First-principles data

1. SrAs₂ (P2₁/m): DFT-HSE06 calculated band gap Eg 0.00 eV
2. PdAgCs₂O₄ (Amm2): DFT-HSE06 calculated band gap Eg 1.55 eV
3. YNa₃I₆ (C2): DFT-HSE06 calculated band gap Eg 4.24 eV
4. RhIrNb₆ (Pm3̄): DFT-HSE06 calculated band gap Eg 0.00 eV
5. BiV₀.₇₅As₀.₂₅O₄ (I4₁/a), random substitutional alloy: DFT-HSE06 calculated band gap Eg 3.51 eV
6. Cu2CdGeTe1.5Se2.5 (I-42m), random alloy: DFT-HSE06 calculated band gap Eg 0.76 eV
7. Al₂MgLa₂ (P4/mbm): DFT-r2SCAN calculated band gap Eg 0.00 eV
8. C₁₂H₁₂N₂O₂ (P1̄), at a pressure of 3 GPa: optPBE-vdW calculated band gap Eg 0.47 eV
9. SnAlAgSc (Pmmm): LAK calculated band gap Eg 0.00 eV
10. Ca2Ag2US6 (C2/m): DFT-HSE06 calculated band gap Eg 1.60 eV
11. SnHf₄AsN₂ (P6̄m2): DFT-r2SCAN calculated band gap Eg 0.00 eV
12. AgGe4Te5 (I4/mmm): r²SCAN+rVV10 calculated band gap Eg 0.00 eV
13. antiperovskite Ca3PbO (Pm-3m): DFT-r2SCAN calculated band gap Eg 0.19 eV
14. Cd₂Ag₂RbCl₇ (I4/mmm): DFT-HSE06 calculated band gap Eg 2.25 eV
15. W₃S₄Te₂ (Cm), two-dimensional crystal, 1-layer: HSE06+D3(BJ) calculated band gap Eg 2.02 eV
16. Ni₅Pt₂Fe₂, (100) thin film, approximately 12 Å thick, indexed in the ordered unit cell, with Pd on the outermost Ni sites: HISS calculated band gap Eg 0.00 eV
17. Ti₄Ag (R3̄m): DFT-r2SCAN calculated band gap Eg 0.00 eV
18. K₄Cu₃H₂As₄O₁₆ (P2₁/c): DFT-HSE06 calculated band gap Eg 4.16 eV
19. Al₃NP₂ (P4̄m2), uniaxially strained by -1.5% along [001]: DFT-HSE06 calculated band gap Eg 1.29 eV
20. ScTiAu4 (P4/mmm): DFT-r2SCAN calculated band gap Eg 0.00 eV
21. WNbS₄ (R3̄m), 1/1 superlattice: r²SCAN+rVV10 calculated band gap Eg 0.00 eV
22. Mg₂BaSb₂ (P3̄m1): GW (G0W0@r²SCAN) calculated band gap Eg 1.72 eV
23. HfTi5Zn6 (Immm): DFT-r2SCAN calculated band gap Eg 0.00 eV
24. LuB₂C₂ (P4/mbm): DFT-r2SCAN calculated band gap Eg 0.00 eV; vs experimental value: LuB2C2 (phase not stated): band gap 0 eV (a metal, no gap)
25. V₆O₁₁F (C2): DFT-HSE06 calculated band gap Eg 0.21 eV
26. Ti₃SiO₈ (P3m1): DFT-HSE06 calculated band gap Eg 5.11 eV
27. CuMgSr₂ (Amm2): DFT-r2SCAN calculated band gap Eg 0.00 eV
28. NiVSi (C2/m): DFT-HSE06 calculated band gap Eg 0.00 eV
29. Bi₂PbTlCs (I4̄m2): DFT-HSE06 calculated band gap Eg 0.00 eV
30. Mn (I4̄3m): DFT-r2SCAN calculated band gap Eg 0.00 eV; vs experimental value: band gap 0 eV (α, a metal, no gap)
31. ZrZn₆Ba₆S₁₄ (I4/mcm): DFT-HSE06 calculated band gap Eg 2.66 eV
32. GdLiPo₂ (R3̄m): DFT-HSE06 calculated band gap Eg 1.23 eV